## hexagonal rubidium disulfide (P-62m), holes
HSE06 + spin-orbit coupling results
highest power factor over relaxation time (300 K): 16 ×10¹⁰ W/(m K² s)
highest power factor over relaxation time (600 K): 22 ×10¹⁰ W/(m K² s)
highest power factor over relaxation time (900 K): 22 ×10¹⁰ W/(m K² s)